DFT results

Task: estimate the r²SCAN+rVV10 result for AgTeBr in P21/m, No. 11.
Answer: formation energy from the elements -0.3 eV/atom